Computed values

| formula | symmetry | method | cell volume V (Z = 4) [Å³] | volume per atom [Å³] |
|---|---|---|---|---|
| SnO | Pca2_1 | optB86b-vdW | 153.7 | 19.21 |